First-principles data

Crystal; Symmetry; System; Theory; Largest Sn–ligand distance in the first coordination shell [Å]; Volumetric change [%]
tin monoxide; Pca21, #29; pressurized to 6 GPa; r2SCAN+rVV10; 2.309; -18.54